Simulation summary

Formula  Symmetry  Theory  Result
hexagonal InNbCN  P-6m2, hexagonal  DFT (PBEsol)  unit cell volume (Z = 2) 95.42 Å³; volume per atom 11.93 Å³
orthorhombic InAt  Cmcm, orthorhombic  r2SCAN+rVV10  unit cell volume 302.6 Å³; number of atoms in the cell 8